LDA gives trigonal CsCaLaCl6 (space group P312) (remark: doubtful: it relaxed to a cell whose proportions differ from the given one's by over 8%) an average volume per atom of 33.7 Å³/atom. r²SCAN predicts that tetragonal Pt2ZnIn (space group P4/mmm) has a reflectivity for light of wavelength 450 nm of 47 %, a reflectivity for light of wavelength 550 nm of 42 %, a reflectivity for light of wavelength 633 nm of 50 % and a reflectivity for light of wavelength 650 nm of 53 %. HSE gives the O 1s core level of Ba2V2O7 (space group P-1) an E_B referred to the valence-band maximum (VBM) of 526.43 eV. r²SCAN predicts that tetragonal LaCeMn2Sb2O2 (space group P4mm) has a ⟨q_Bader⟩(La) of 2.00 e, a ⟨q_Bader⟩(Ce) of 1.99 e, a ⟨q_Bader⟩(Mn) of 0.63 e, a ⟨q_Bader⟩(Sb) of -1.27 e and a ⟨q_Bader⟩(O) of -1.36 e.